With PET-OMat-S (machine-learned potential), we obtain for ZrTiSi3 [Cmmm] a wavenumber of the lowest-lying optical phonon at the Brillouin zone centre (negative if imaginary) of 84.96 cm⁻¹.

With DFT (PBEsol), we obtain for YPtSn [F-43m] an electronic density of states near the Fermi level (within about 0.2 eV) of 1.079 states/eV per atom, a mean magnitude of the group velocity on the Fermi surface of 2.900 10⁵ m/s, a modulus of rigidity (Hill average) of 35.26 GPa, an aggregate Young's modulus Y (VRH) of 95.05 GPa, an elastic stiffness c11 of 166.3 GPa and an elastic stiffness c12 of 73.05 GPa.